AgAl₃ in P2/c by EAM (force field) → cell volume per atom 17 Å³ per atom
ordered YTe₀.₅S₀.₅ in R3m by HSE06 (remark: without LO-TO splitting) → highest-frequency Γ mode without LO–TO splitting 306 1/cm
Ag₂CuPSe₄ in I4̄, conduction-band electrons by r²SCAN + spin-orbit coupling (remark: The undoped crystal's own electrons and holes change the coefficient by 10 μV/K or more up to 10¹⁸ per cm³ at 900 K, and the second set's often at heavier doping and lower temperature too. Those values hang on the gap, and on giving electrons and holes the same relaxation time. r2SCAN usually makes a gap too narrow. HSE06 gives these bands a gap of 1.22 eV) → maximum PF/τ at 300 K with a Seebeck coefficient of at least 100 μV/K in magnitude 1.2 ×10¹⁰ W/(m K² s), maximum PF/τ at 600 K with a Seebeck coefficient of at least 100 μV/K in magnitude 3.4 ×10¹⁰ W/(m K² s)
CaRu₂Si₂ in I4/mmm by r2SCAN → ε′(633 nm) 1.4, imaginary part of the relative permittivity at 633 nm 15
Sc₄AlSnN₂ in P6̄m2 by r2SCAN → mean atoms-in-molecules (AIM) charge on Sc 1.59 e, mean atoms-in-molecules (AIM) charge on Al -1.21 e, mean atoms-in-molecules (AIM) charge on Sn -1.11 e, mean atoms-in-molecules (AIM) charge on N -2.01 e
C10H15NO2S in P21 by r²SCAN+rVV10 → C 2p orbital occupancy per atom 3.0, centre of gravity of the occupied C 2p states with respect to the top of the valence band -3.41 eV, H 1s orbital occupancy per atom 0.7, centre of gravity of the occupied H 1s states with respect to the top of the valence band -4.19 eV, O 2p orbital occupancy per atom 4.8, centre of gravity of the occupied O 2p states with respect to the top of the valence band -2.59 eV
lead manganese tungstate (Pb₂MnWO₆) in Fm3̄m by r²SCAN+U → nearest-neighbour bond length d(W–O) 1.92 Å, nearest-neighbour bond length d(Mn–O) 2.13 Å, nearest-neighbour bond length d(Pb–O) 2.87 Å
LaMnRhSi₂ in I4̄m2 by r2SCAN → stiffness matrix element C11 206 GPa, stiffness matrix element C12 75.4 GPa, stiffness matrix element C13 79.0 GPa, stiffness matrix element C33 184 GPa, stiffness matrix element C44 91.8 GPa, stiffness matrix element C66 78.9 GPa
Co₃O₅F in P2/m by r²SCAN+U → stiffness matrix element C11 341 GPa, stiffness matrix element C12 144 GPa, stiffness matrix element C13 176 GPa, stiffness matrix element C22 447 GPa, stiffness matrix element C23 91.3 GPa, stiffness matrix element C33 256 GPa
La₄SnTe₃ in I4/mmm by HSE06 → calculated SOC-corrected band gap 0.00 eV
Zr₃Ni₄Bi₄ in I4̄2m, at 600 K by r2SCAN → κ_L 3.1 W m⁻¹ K⁻¹, isotopically pure κ_ph 3.1 W m⁻¹ K⁻¹, κ_L at 100 nm grain size 2.0 W m⁻¹ K⁻¹, phononic thermal diffusivity 1.6 mm²/s, constant-volume volumetric heat capacity ρc_v 1.91 MJ/(m³ K), heat-capacity-weighted phonon–phonon linewidth in per cent of frequency 1.4
La₄MgRu₂ in P1 by r2SCAN → ω_p 1.34 eV, rms Fermi velocity ⟨v_F²⟩^(1/2) 1.73 ×10⁵ m/s, ρλ 51.4 ×10⁻¹⁶ Ω m², minimum plasma energy ħω_p 1.22 eV, largest principal value of ω_p 1.48 eV, resistivity–mean free path product along the best axis 43.6 ×10⁻¹⁶ Ω m²